Computed values

We ran r²SCAN on ScCoC2 (space group Amm2) and found that its volume of the conventional unit cell is 83.39 Å³ and its number of atoms in the cell is 8. When monoclinic Al3NPSb (space group Cm) is calculated with r²SCAN, the volume of the conventional unit cell is 222.7 Å³ and the number of atoms in the cell is 12. When Pd6Au2Zn3Cd (space group I4mm) is calculated with GGA-PBEsol, the volume of the conventional unit cell is 356.5 Å³ and the number of formula units Z is 2. When tetragonal NiPd5 (space group P4/mmm) is calculated with HSE (remark: doubtful), the volume of the conventional unit cell is 87.06 Å³ and the number of atoms in the cell is 6. We ran r²SCAN on rhombohedral Pd4Hf3 (space group R-3) and found that its volume of the conventional unit cell (hexagonal axes) is 739.6 Å³ and its number of atoms in the cell is 42. We ran r²SCAN on monoclinic HfTiGe2Si2 (space group C2) and found that its volume of the conventional unit cell is 190.7 Å³ and its number of formula units Z is 2. When triclinic BiSb3Si2O10 (space group P1) is calculated with MACE-MPA-0+D3(BJ) (machine-learned potential), the volume of the conventional unit cell (16 atoms) is 221.2 Å³ and the volume per atom is 13.82 Å³. We ran HSE on monoclinic NbTaHgO6 (space group Pc) and found that its volume of the conventional unit cell (18 atoms) is 232.7 Å³. When alpha-N (space group Pa-3) is calculated with PET-OMat-S+D3(BJ) (machine-learned potential), the volume of the conventional unit cell is 165.7 Å³ and the number of atoms in the cell is 8. When hexagonal Mn3LaGe2 (space group P6_3/mmc) is calculated with r²SCAN (remark: doubtful), the volume of the conventional unit cell is 228.6 Å³, the number of formula units Z is 2 and the volume per atom is 19.05 Å³. When Zn4TeS3 (space group R3m) is calculated with r²SCAN+rVV10, the volume of the conventional unit cell (hexagonal axes) is 513.6 Å³ and the number of formula units Z is 3. We ran r²SCAN+rVV10 on SrAg2TeSe4 (space group Imma) and found that its volume of the conventional unit cell (32 atoms) is 786.9 Å³. When orthorhombic ZnCd2S2Se (space group Imm2) is calculated with PET-OMAD-S (machine-learned potential), the volume of the conventional unit cell is 286.0 Å³ and the number of formula units Z is 2. When trigonal Ti2ScYO6 (space group P-3m1) is calculated with GGA-PBE, the volume of the conventional unit cell (10 atoms) is 122.9 Å³. When In3AlP4 (space group P3m1) is calculated with DFT-LDA, the volume of the conventional unit cell is 188.6 Å³, the number of formula units Z is 1 and the volume per atom is 23.57 Å³. We ran r²SCAN on triclinic InZn3CuS5 (space group P1) and found that its volume of the conventional unit cell is 404.4 Å³ and its number of formula units Z is 2. When C15 Rh2La (space group Fd-3m) is calculated with PET-MAD (a learned potential that was trained on r²SCAN), at its own relaxed structure and not DFT's, the volume of the conventional unit cell (24 atoms) is 450.7 Å³. We ran rVV10 on monoclinic SnCaCl4 (space group C2/m) and found that its volume of the conventional unit cell is 344.1 Å³, its number of formula units Z is 2 and its volume per atom is 28.68 Å³. We ran r²SCAN+rVV10 on tetragonal PaRb3Se8 (space group I-42m) and found that its volume of the conventional unit cell (24 atoms) is 790.3 Å³. When monoclinic HfMgNa2Te4 (space group P2/m) is calculated with r²SCAN+rVV10, the volume of the conventional unit cell is 226.9 Å³ and the number of formula units Z is 1. We ran r²SCAN on orthorhombic SnRu2 (space group Pnma) and found that its volume of the conventional unit cell (12 atoms) is 188.0 Å³ and its volume per atom is 15.67 Å³. We ran GFN1-xTB (tight binding) on tetragonal In3P2As (space group I-4m2) and found that its volume of the conventional unit cell is 324.5 Å³ and its number of formula units Z is 2. We ran DFT-LDA on monoclinic MoSnTe4 (space group P2/m) and found that its volume of the conventional unit cell is 166.6 Å³, its number of formula units Z is 1 and its volume per atom is 27.77 Å³. When rhombohedral Cd2BiHoO6 (space group R3) is calculated with r²SCAN, the volume of the conventional unit cell (hexagonal axes, Z = 3) is 414.0 Å³ and the volume per atom is 13.80 Å³. When CuCdGaS3 (space group Cm) is calculated with HSE, the volume of the conventional unit cell (12 atoms) is 251.8 Å³. We ran r²SCAN on orthorhombic Al5Au4Ca2 (space group Fmmm) and found that its volume of the conventional unit cell (Z = 4) is 875.6 Å³. When monoclinic NbLi5O5 (space group C2/m) is calculated with r²SCAN, the volume of the conventional unit cell is 211.6 Å³, the number of formula units Z is 2 and the volume per atom is 9.618 Å³. When Y4AlS3 (space group I4/mmm) is calculated with DFT-LDA, the volume of the conventional unit cell (Z = 2) is 336.1 Å³ and the volume per atom is 21.01 Å³. We ran Stillinger-Weber (force field) on monoclinic ZnCd2SeTe2 (space group Cm) and found that its volume of the conventional unit cell (12 atoms) is 358.5 Å³. We ran DFT-LDA on SnS (space group F-43m) and found that its volume of the conventional unit cell (8 atoms) is 254.2 Å³. When KAuTe4 (space group P2/c) is calculated with r²SCAN+rVV10, the volume of the conventional unit cell (12 atoms) is 423.1 Å³ and the volume per atom is 35.26 Å³. When B2 YRh (space group Pm-3m) is calculated with optB88-vdW, the volume of the conventional unit cell (Z = 1) is 40.03 Å³.